* orthorhombic Cs2PaF7 [Pmmn]: r2SCAN+rVV10 cell volume V 436.0 Å³, number of atoms in the cell 20, volume per atom 21.80 Å³
* tetragonal TiBrCl [P4/nmm]: DFT-PBE cell volume V 135.4 Å³, number of formula units Z 2, volume per atom 22.56 Å³
* monoclinic Al2N [Pc]: DFT-r2SCAN cell volume V 604.3 Å³, number of formula units Z 16
* triclinic C10H15Br2N3Zn [P-1]: r2SCAN+rVV10 cell volume V 656.6 Å³, number of formula units Z 2
* cubic NbCu3Po4 [P-43m]: r2SCAN+rVV10 cell volume V (8 atoms) 219.7 Å³, volume per atom 27.46 Å³
* orthorhombic MgZnPb6S6Se2 [Imm2]: SevenNet-0 (machine-learned potential) cell volume V (32 atoms) 821.2 Å³, volume per atom 25.66 Å³
* rhombohedral Ge2SnSi5 [R3m]: PET-OMAD-S (machine-learned potential) cell volume V (hexagonal axes) 533.8 Å³, number of formula units Z 3
* InGa2P2Sb [Cm]: DFT-r2SCAN cell volume V 295.6 Å³, number of atoms in the cell 12, volume per atom 24.63 Å³
* monoclinic Na2Re3S6 [C2/c]: DFT-r2SCAN cell volume V (88 atoms) 1777 Å³
* pyrope garnet Mg3Al2Si3O12: PBE0 cell volume V (Z = 8) 1499 Å³
* hexagonal YAsO4 [P6222]: MACE-MPA-0 (machine-learned potential) cell volume V (Z = 3) 425.5 Å³
* tetragonal CoNi2GeAl2 [P4mm]: PET-OMat-S (machine-learned potential) cell volume V 72.87 Å³, number of atoms in the cell 6, volume per atom 12.14 Å³
* triclinic BaBO3 [P1]: DFT-r2SCAN cell volume V (Z = 2) 157.1 Å³
* ScTa2Ru [Immm]: DFT-r2SCAN cell volume V (8 atoms) 139.2 Å³, volume per atom 17.40 Å³
* tetragonal Zr4RuRh [P4/mmm]: DFT-PBEsol cell volume V 111.4 Å³, number of atoms in the cell 6
* orthorhombic Mo3WTe8 [Imm2]: r2SCAN+rVV10 cell volume V 619.1 Å³, number of formula units Z 2
* cubic La2CrGa6 [Fm-3m]: DFT-r2SCAN cell volume V (Z = 4) 745.2 Å³
* monoclinic TaNb7C8 [P2/m]: MACE-MPA-0 (machine-learned potential) cell volume V 182.2 Å³, number of formula units Z 1
* trigonal FeSb2O6 [P312]: DFT-PBEsol cell volume V 103.1 Å³, number of atoms in the cell 9
* AuInGa2 [P4/mmm]: DFT-HSE06 cell volume V (4 atoms) 80.47 Å³
* Ti2Nb2Cr6CoNi [P2/m]: r2SCAN+rVV10 cell volume V 156.7 Å³, number of formula units Z 1, volume per atom 13.06 Å³
* tetragonal NaErO2 [I41/amd]: MACE-MPA-0 (machine-learned potential) cell volume V 217.9 Å³, number of atoms in the cell 16
* orthorhombic Ti3Ni4Ge2Si2 [Immm]: DFT-r2SCAN cell volume V (22 atoms) 290.4 Å³
* zinc-blende CdS [F-43m]: DFT-HSE06 cell volume V (8 atoms) 204.9 Å³, volume per atom 25.61 Å³